| Compound | Symmetry | System | Functional | Result |
|---|---|---|---|---|
| InSbS | C2/m | missing Sb atom | r2SCAN+rVV10 with HSE06 band edges | zero phonon line (electron capture at charge 0) 0.88 eV; relaxation energy (electron capture at charge 0) 0.22 eV; mean phonon energy (electron capture at charge 0) 17 meV; lower bound on the Huang Rhys factor (electron capture at charge 0) 12.5; classical barrier to nonradiative capture (electron capture at charge 0) 0.51 eV; emission peak if radiative (electron capture at charge 0) 0.66 eV |
| Y3RhPt2GaSn2 | Amm2 | - | r²SCAN | elastic constant (C11) 141 GPa; elastic constant (C12) 100 GPa; elastic constant (C13) 100 GPa; elastic constant (C22) 184 GPa; elastic constant (C23) 72.9 GPa; elastic constant (C33) 187 GPa |
| Be4SO3 | Amm2 | - | r²SCAN | lattice constant a 2.895 Å; lattice constant b 6.686 Å; lattice constant c 7.347 Å; density 2.712 g/cm³; mean distance to the nearest neighbour 1.689 Å; shortest distance from Be to its first shell of neighbours 1.594 Å |
| cubic trihafnium tetranitride | - | (110) facet, outermost layer a half-occupied layer of Hf, subsurface HfN, from the bulk band edges | r²SCAN | surface ionization energy 3.30 eV |